V2Ag7O2Br9 (space group Immm) was studied in r2SCAN+U+rVV10, where its unit cell volume equals 873.2 Å³ and its number of formula units Z equals 2.